{"formula": "orthorhombic Hf₂O₅Ti", "sg": "Cmc2₁, orthorhombic", "case": "under 6 GPa", "xc": "DFT (r2SCAN)", "maximum distance from Hf to its first-shell neighbors [angstrom]": 2.213, "dilatation ΔV/V [%]": -3.575}